1. PbTaF7 [P21/m], holes: r2SCAN with spin–orbit coupling Seebeck coefficient (1e+18 cm⁻³ doping, 600 K) 733 uV/K, Seebeck coefficient (1e+19 cm⁻³ doping, 600 K) 535 uV/K, Seebeck coefficient (1e+20 cm⁻³ doping, 600 K) 337 uV/K, Seebeck coefficient (1e+21 cm⁻³ doping, 600 K) 146 uV/K
2. tilasite (CaMg(AsO4)F), hole-type charge carriers: r2SCAN with spin–orbit coupling (remark: The holes are so heavy that they may hop rather than move in bands, which the calculation assumes) Seebeck coefficient (1e+18 cm⁻³ doping, 600 K) 854 uV/K, Seebeck coefficient (1e+19 cm⁻³ doping, 600 K) 656 uV/K, Seebeck coefficient (1e+20 cm⁻³ doping, 600 K) 458 uV/K, Seebeck coefficient (1e+21 cm⁻³ doping, 600 K) 265 uV/K
3. rhombohedral PbSb2Te4 [No. 166], hole-type charge carriers: r2SCAN with spin–orbit coupling (remark: The undoped crystal's own electrons and holes change the coefficient by 10 μV/K or more up to 10¹⁸ per cm³ at 300 K, up to 10¹⁹ at 600 K and up to 10²⁰ at 900 K, and the second set's often at heavier doping and lower temperature too. Those values hang on the gap, and on giving electrons and holes the same relaxation time. r2SCAN usually makes a gap too narrow. HSE06 gives these bands a gap of 0.12 eV) Seebeck coefficient (1e+18 cm⁻³ doping, 600 K) 35 uV/K, Seebeck coefficient (1e+19 cm⁻³ doping, 600 K) 202 uV/K, Seebeck coefficient (1e+20 cm⁻³ doping, 600 K) 179 uV/K, Seebeck coefficient (1e+21 cm⁻³ doping, 600 K) 66 uV/K
4. rhombohedral CuTaO3 [No. 148], negative charge carriers (e⁻): r2SCAN with spin–orbit coupling (remark: The undoped crystal's own electrons and holes change the coefficient by 10 μV/K or more up to 10¹⁸ per cm³ at 900 K, and the second set's often at heavier doping and lower temperature too. Those values hang on the gap, and on giving electrons and holes the same relaxation time. r2SCAN usually makes a gap too narrow. HSE06 gives these bands a gap of 2.93 eV) Seebeck coefficient (1e+18 cm⁻³ doping, 600 K) -818 uV/K, Seebeck coefficient (1e+19 cm⁻³ doping, 600 K) -620 uV/K, Seebeck coefficient (1e+20 cm⁻³ doping, 600 K) -421 uV/K, Seebeck coefficient (1e+21 cm⁻³ doping, 600 K) -221 uV/K
5. sulvanite Cu3NbTe4 [P-43m], holes: r2SCAN with spin–orbit coupling (remark: The undoped crystal's own electrons and holes change the coefficient by 10 μV/K or more up to 10¹⁸ per cm³ at 900 K, and the second set's often at heavier doping and lower temperature too. Those values hang on the gap, and on giving electrons and holes the same relaxation time. r2SCAN usually makes a gap too narrow. HSE06 gives these bands a gap of 1.41 eV) Seebeck coefficient (1e+18 cm⁻³ doping, 600 K) 562 uV/K, Seebeck coefficient (1e+19 cm⁻³ doping, 600 K) 366 uV/K, Seebeck coefficient (1e+20 cm⁻³ doping, 600 K) 187 uV/K, Seebeck coefficient (1e+21 cm⁻³ doping, 600 K) 82 uV/K
6. orthorhombic RbSrCl3 [No. 62], hole-type charge carriers: r2SCAN with spin–orbit coupling (remark: The holes are so heavy that they may hop rather than move in bands, which the calculation assumes) Seebeck coefficient (1e+18 cm⁻³ doping, 600 K) 859 uV/K, Seebeck coefficient (1e+19 cm⁻³ doping, 600 K) 661 uV/K, Seebeck coefficient (1e+20 cm⁻³ doping, 600 K) 463 uV/K, Seebeck coefficient (1e+21 cm⁻³ doping, 600 K) 271 uV/K
7. Zr2TiSe6 [C2/m], electrons: r2SCAN with spin–orbit coupling (remark: The undoped crystal's own electrons and holes change the coefficient by 10 μV/K or more up to 10¹⁹ per cm³ at 300 K, up to 10²⁰ at 600 K and up to 10²⁰ at 900 K, and the second set's often at heavier doping and lower temperature too. Those values, of which some even have their sign reversed, hang on the gap, and on giving electrons and holes the same relaxation time. r2SCAN usually makes a gap too narrow. HSE06 gives these bands a gap of 0.47 eV) Seebeck coefficient (1e+18 cm⁻³ doping, 600 K) 47 uV/K, Seebeck coefficient (1e+19 cm⁻³ doping, 600 K) 11 uV/K, Seebeck coefficient (1e+20 cm⁻³ doping, 600 K) -202 uV/K, Seebeck coefficient (1e+21 cm⁻³ doping, 600 K) -118 uV/K
8. trigonal ZnPdTeO6 [No. 163], hole-type charge carriers: r2SCAN with spin–orbit coupling Seebeck coefficient (1e+18 cm⁻³ doping, 600 K) 829 uV/K, Seebeck coefficient (1e+19 cm⁻³ doping, 600 K) 631 uV/K, Seebeck coefficient (1e+20 cm⁻³ doping, 600 K) 432 uV/K, Seebeck coefficient (1e+21 cm⁻³ doping, 600 K) 232 uV/K
9. tetragonal ordered Sn0.25Ge0.5Si0.25 [No. 122], negative charge carriers (e⁻): HSE06 with spin–orbit coupling Seebeck coefficient (1e+18 cm⁻³ doping, 600 K) -594 uV/K, Seebeck coefficient (1e+19 cm⁻³ doping, 600 K) -397 uV/K, Seebeck coefficient (1e+20 cm⁻³ doping, 600 K) -212 uV/K, Seebeck coefficient (1e+21 cm⁻³ doping, 600 K) -82 uV/K
10. trigonal InGeO3 [No. 162], negative charge carriers (e⁻): HSE06 with spin–orbit coupling Seebeck coefficient (1e+18 cm⁻³ doping, 600 K) -413 uV/K, Seebeck coefficient (1e+19 cm⁻³ doping, 600 K) -222 uV/K, Seebeck coefficient (1e+20 cm⁻³ doping, 600 K) -75 uV/K
11. KNdPdO3 [C2/m], electrons: DFT-HSE06 Seebeck coefficient (1e+18 cm⁻³ doping, 600 K) -678 uV/K, Seebeck coefficient (1e+19 cm⁻³ doping, 600 K) -479 uV/K, Seebeck coefficient (1e+20 cm⁻³ doping, 600 K) -280 uV/K, Seebeck coefficient (1e+21 cm⁻³ doping, 600 K) -88 uV/K
12. orthorhombic zinc diselenite [No. 60], hole-type charge carriers: HSE06 with spin–orbit coupling Seebeck coefficient (1e+18 cm⁻³ doping, 600 K) 638 uV/K, Seebeck coefficient (1e+19 cm⁻³ doping, 600 K) 440 uV/K, Seebeck coefficient (1e+20 cm⁻³ doping, 600 K) 247 uV/K, Seebeck coefficient (1e+21 cm⁻³ doping, 600 K) 87 uV/K
13. chalcopyrite magnesium silicon arsenide [No. 122], hole-type charge carriers: HSE06 with spin–orbit coupling Seebeck coefficient (1e+18 cm⁻³ doping, 600 K) 550 uV/K, Seebeck coefficient (1e+19 cm⁻³ doping, 600 K) 360 uV/K, Seebeck coefficient (1e+20 cm⁻³ doping, 600 K) 211 uV/K, Seebeck coefficient (1e+21 cm⁻³ doping, 600 K) 107 uV/K
14. monoclinic As2Te5 [No. 12], negative charge carriers (e⁻): HSE06 with spin–orbit coupling Seebeck coefficient (1e+18 cm⁻³ doping, 600 K) 10 uV/K, Seebeck coefficient (1e+19 cm⁻³ doping, 600 K) -4 uV/K, Seebeck coefficient (1e+20 cm⁻³ doping, 600 K) -98 uV/K, Seebeck coefficient (1e+21 cm⁻³ doping, 600 K) -44 uV/K
15. triclinic ZnAu2(CN)8·8H2O [No. 2], negative charge carriers (e⁻): HSE06 with spin–orbit coupling Seebeck coefficient (1e+18 cm⁻³ doping, 600 K) -711 uV/K, Seebeck coefficient (1e+19 cm⁻³ doping, 600 K) -512 uV/K, Seebeck coefficient (1e+20 cm⁻³ doping, 600 K) -313 uV/K, Seebeck coefficient (1e+21 cm⁻³ doping, 600 K) -106 uV/K
16. half-Heusler NbIrGe, hole-type charge carriers: r2SCAN with spin–orbit coupling (remark: The undoped crystal's own electrons and holes change the coefficient by 10 μV/K or more up to 10¹⁹ per cm³ at 900 K, and the second set's often at heavier doping and lower temperature too. Those values hang on the gap, and on giving electrons and holes the same relaxation time. HSE06 gives these bands a gap of 1.27 eV) Seebeck coefficient (1e+18 cm⁻³ doping, 600 K) 736 uV/K, Seebeck coefficient (1e+19 cm⁻³ doping, 600 K) 546 uV/K, Seebeck coefficient (1e+20 cm⁻³ doping, 600 K) 351 uV/K, Seebeck coefficient (1e+21 cm⁻³ doping, 600 K) 177 uV/K